Simulation summary

When bcc Nb(110) on top of hexagonal Sc5Si3(10-10) is calculated with r2SCAN+rVV10, the work per unit area to separate the interface into two free surfaces is 3.85 J/m^2, the minimum distance across the interface d_min is 2.57 Å and the junction contact potential is 0.06 eV.

We ran r2SCAN on tetragonal MgZr2Cu2 (P4/mbm, No. 127) and found that its volume per atom is 18.1 Å^3/atom.

When tetragonal TiCoAgAl (I-4m2, No. 119) is calculated with r2SCAN-L, the volume per atom is 14.4 Å^3/atom.

When α-KHF2(100) surface (terminated by half a layer of KH over F) is calculated with r2SCAN, the Δz of surface K (positive away from the slab center) is -0.19 Å and the Δz of surface H (positive away from the slab center) is -0.38 Å.

We ran HSE06 on RbTmP4O12 (P21/c) (remark: 4f levels left out) and found that its computed smallest direct band-gap energy E_g,dir is 7.59 eV.

We ran HSE06+D3 on orthorhombic BrCl (Cmcm, No. 63) (-0.5% biaxial strain in the (100) plane) and found that its lowest zone-centre optic mode frequency (negative when imaginary) is -127.2 cm-1.

When orthorhombic ScMg5In2 (Amm2, No. 38) is calculated with r2SCAN, the ε″ (interband, 3 eV) is 14 and the ε″ (interband, 5 eV) is 2.5.

When the Sr0.5Pb0.5Sn0.75Ti0.25O3/Pb0.5Sr0.5SnO3 heterojunction, (001) orientation, at the in-plane lattice constant of Pb0.5Sr0.5SnO3 is calculated with a dielectric-dependent hybrid + spin-orbit coupling (remark: this method failed a lab check: barrier for electrons), the conduction band offset E_c(Pb0.5Sr0.5SnO3) − E_c(Sr0.5Pb0.5Sn0.75Ti0.25O3) is -0.820 eV.

We ran HSE06 + spin-orbit coupling on the GaP0.125As0.875/In0.3125Al0.5625Ga0.125P heterojunction, (001) orientation, at the in-plane lattice constant of GaAs and found that its conduction band offset E_c(In0.3125Al0.5625Ga0.125P) − E_c(GaP0.125As0.875) is -0.007 eV, its valence band offset E_v(GaP0.125As0.875) − E_v(In0.3125Al0.5625Ga0.125P) is 0.689 eV, its computed bandgap of GaP0.125As0.875 is 1.401 eV and its computed bandgap of In0.3125Al0.5625Ga0.125P is 2.083 eV.

When triclinic Sn2Te3 (P-1, No. 2) is calculated with r2SCAN+rVV10, the elastic constant C11 is 28.5 GPa, the elastic constant C12 is 4.4 GPa, the elastic constant C13 is 11.0 GPa, the elastic constant C22 is 34.1 GPa, the elastic constant C23 is 10.3 GPa and the elastic constant C33 is 51.3 GPa.

We ran r2SCAN on sulvanite-type Cu3TaSe4 (P-43m) and found that its electron occupation of the 3d subshell per copper atom is 9.7, its centre of gravity of the occupied Cu 3d states with respect to the top of the valence band is -2.15 eV, its electron occupation of the 5d subshell per tantalum atom is 4.0, its electron occupation of the 4p subshell per selenium atom is 4.6 and its centre of gravity of the occupied Se 4p states with respect to the top of the valence band is -3.31 eV.

When orthorhombic RbFeF3 (Cmmm, No. 65) is calculated with r2SCAN+U, the density-of-states mass of conduction electrons is 22 m0, the effective DOS N_c (T = 300 K) is 2.6e+21 cm^-3, the energy of the next same-spin conduction band above the lowest conduction band is 0.14 eV, the hole DOS mass m_dh is 29 m0, the effective DOS N_v (T = 300 K) is 3.9e+21 cm^-3 and the spacing between the uppermost valence band and the next one of like spin is 1.93 eV.

When orthorhombic NiTaO4 (F222, No. 22) (on the lattice of FeTaO4) is calculated with AM05, the density of states within about 0.4 eV of the Fermi energy is 0.472 states/eV per atom and the maximum spin magnetic moment on a single atom is 0.779 Bohr magnetons.

We ran r2SCAN with HSE06 band edges on In on Cd's site in wurtzite-stannite Cu2CdGeS4 (Pmn21) and found that its no. of unpaired e⁻ (charge +1) is 0.00 and its no. of unpaired e⁻ (charge 0) is 1.

We ran r2SCAN on orthorhombic Ba3Pt3Zn8 (Immm, No. 71) and found that its mean atoms-in-molecules (AIM) charge on Ba is 1.26 e, its mean atoms-in-molecules (AIM) charge on Pt is -1.22 e and its mean atoms-in-molecules (AIM) charge on Zn is -0.02 e.

We ran HSE06 on tetragonal BiOI (P4/nmm, No. 129) (remark: the highest of several in any direction) and found that its ω_LO(Γ) is 508 cm-1.